First-principles data

| Crystal | Symmetry | Functional | Result |
|---|---|---|---|
| SrPt₃As | No. 107 | DFT-r2SCAN | density of states at the Fermi energy including spin-orbit interaction 0.62 per eV per atom |
| ordered Ta₀.₅Nb₀.₅Co₂ | No. 216 | DFT-r2SCAN | density of states at the Fermi energy including spin-orbit interaction 0.64 per eV per atom; atomisation energy per atom including spin-orbit effects 5.49 eV/atom |
| VRuAu | No. 129 | DFT-r2SCAN | density of states at the Fermi energy including spin-orbit interaction 0.50 per eV per atom |
| RbFeUS₃ | No. 63 | DFT-r2SCAN | density of states at the Fermi energy including spin-orbit interaction 0.37 per eV per atom |
| Ag2Pt3O8 | C2/m | DFT-r2SCAN | density of states at the Fermi energy including spin-orbit interaction 0.28 per eV per atom |
| Tl₄MnIn₃S₈ | No. 166 | DFT-r2SCAN | density of states at the Fermi energy including spin-orbit interaction 0.21 per eV per atom |
| CrSnO₂ | No. 166 | r2SCAN+U | density of states at the Fermi energy including spin-orbit interaction 0.10 per eV per atom |
| Hf₅Co₄Ru | No. 123 | DFT-r2SCAN | density of states at the Fermi energy including spin-orbit interaction 0.38 per eV per atom; atomisation energy per atom including spin-orbit effects 5.98 eV/atom |